monoclinic niobium oxide Nb2O5 (C2, #5), holes
functional: r2SCAN + SOC
Seebeck coefficient at 300 K and a carrier concentration of 1e+18 cm⁻³: 562 μV K⁻¹
Seebeck coefficient at 300 K and a carrier concentration of 1e+19 cm⁻³: 364 μV K⁻¹
Seebeck coefficient at 300 K and a carrier concentration of 1e+20 cm⁻³: 178 μV K⁻¹
Seebeck coefficient at 300 K and a carrier concentration of 1e+21 cm⁻³: 55 μV K⁻¹

dolomite CaMg(CO3)2 (R-3), holes
functional: HSE06 + SOC
remark: The holes are so heavy that they may hop rather than move in bands, which the calculation assumes
Seebeck coefficient at 300 K and a carrier concentration of 1e+18 cm⁻³: 845 μV K⁻¹
Seebeck coefficient at 300 K and a carrier concentration of 1e+19 cm⁻³: 646 μV K⁻¹
Seebeck coefficient at 300 K and a carrier concentration of 1e+20 cm⁻³: 448 μV K⁻¹
Seebeck coefficient at 300 K and a carrier concentration of 1e+21 cm⁻³: 247 μV K⁻¹

Cd5Te4Se (P3m1), holes
functional: HSE06 + SOC
Seebeck coefficient at 300 K and a carrier concentration of 1e+18 cm⁻³: 328 μV K⁻¹
Seebeck coefficient at 300 K and a carrier concentration of 1e+19 cm⁻³: 145 μV K⁻¹
Seebeck coefficient at 300 K and a carrier concentration of 1e+20 cm⁻³: 71 μV K⁻¹
Seebeck coefficient at 300 K and a carrier concentration of 1e+21 cm⁻³: 29 μV K⁻¹

Li3AsO4 (Pmn21), electrons
functional: r2SCAN + SOC
Seebeck coefficient at 300 K and a carrier concentration of 1e+18 cm⁻³: -426 μV K⁻¹
Seebeck coefficient at 300 K and a carrier concentration of 1e+19 cm⁻³: -233 μV K⁻¹
Seebeck coefficient at 300 K and a carrier concentration of 1e+20 cm⁻³: -80 μV K⁻¹